DFT results

Calculations on cubic Cl₆Cs₂NaSb with G0W0 with spin-orbit coupling yield a calculated Eg of 5.1 eV.

Calculations on ScPd2Be2Al [Cmmm] with isotropic Eliashberg theory in PBEsol yield a Tc (isotropic Migdal–Eliashberg) of 3.7 K.

With SevenNet-l3i5 (machine-learned potential), we obtain for AlInNSb [R3m] (remark: without LO-TO splitting) a highest-frequency Γ mode without LO–TO splitting of 601 cm^-1.

With DFT-r2SCAN, we obtain for B₂Lu₄O₉ [P2₁/c] a ρ_calc of 8.48 g cm⁻³, an energy relative to competing phases of 26 meV atom⁻¹ and a cohesive energy Ec of 7.17 eV/atom.

With r2SCAN+U, we obtain for Fe₃O₆Tc [P1] a ρ_calc of 5.71 g cm⁻³ and an energy relative to competing phases of 18 meV atom⁻¹.

With MACE-MPA-0 (machine-learned potential), we obtain for ZrVN2 [R-3m] a B0 of 223 GPa.

With DFT-PBE, we obtain for AlCa₃ [Fm3̄m] an average volume per atom of 31 Å³ per atom.

With DFT-PBEsol, we obtain for CuInPd₂ [P3m1] an average volume per atom of 15 Å³ per atom.

Calculations on defect chalcopyrite Al₂HgS₄ with PET-OMAD-S (machine-learned potential) yield a B0 of 40 GPa.

With r2SCAN+rVV10, we obtain for RbSc₄Se₅ [R3m] a minimum plasma energy over polarizations of 0.76 eV, a solar absorptance αs (flat surface) of 59 %, a Q_LSP (−ε′/ε″) at 633 nm of 0.00, a reflectivity at 633 nm of 9 %, a luminous transmittance in daylight (200 nm film) of 11 % and a variation of reflectance R with polarisation at 633 nm of 4 points.

With DFT-r2SCAN, we obtain for AlBe₃Pd₄ [Im3̄m] a heat of formation of -0.6 eV/atom.

Calculations on AsMo₂P [P6̄m2] with DFT-r2SCAN yield a near-Fermi-level density of states (DOS, window half-width ≈ 0.2 eV) of 0.414 states/eV per atom, an average vF of 5.866 10⁵ m/s, a GH of 130.1 GPa, an aggregate Young's modulus Y (VRH) of 324.0 GPa, an elastic stiffness c11 of 325.8 GPa and an elastic stiffness c12 of 116.3 GPa.

With r2SCAN+rVV10, we obtain for Cs₂S₄W [Cmc2₁] a net spin moment of 0.0 μB/atom.

Calculations on B₃N₂P [I4̄m2] (+1% (100) biaxial strain) with GFN1-xTB (tight binding) yield an average volume per atom of 8 Å³ per atom.

Calculations on PdPt₃S₄ [Pmmm] (temperature: 300) with Boltzmann equation in PET-MAD, on a structure that the potential relaxed and DFT didn't yield an off-diagonal fraction κOD/κL at 300 K (phonon Boltzmann transport, MLFF) of 0.0 %, a τ_4ph⁻¹/τ_tot⁻¹ for heat-carrying phonons at T = 300 K (machine-learned potential, Boltzmann equation) of 8 % and a phonon MFP at 50% of cumulative κL at 300 K from the Boltzmann transport equation with an MLIP of 136.2 nm.

Calculations on MgP₂Se₆Sr [P2₁] with r2SCAN+rVV10 yield a ρ_calc of 4.32 g cm⁻³, an energy relative to competing phases of 71 meV atom⁻¹ and a cohesive energy Ec of 3.57 eV/atom.